CaBi15Ti12O48 (P1) by r2SCAN -> total spin mag. moment incl. SO coupling 1.00 μB per formula unit
Ba₃N₉U₄ (R3̄m) by r2SCAN -> total spin mag. moment incl. SO coupling 2.82 μB per formula unit
B₂Ni₈Pt (C2/m) by r2SCAN -> total spin mag. moment incl. SO coupling 0.00 μB per formula unit
Ce₃I₃Tc (P2₁/m) by r²SCAN+rVV10 -> total spin mag. moment incl. SO coupling 3.31 μB per formula unit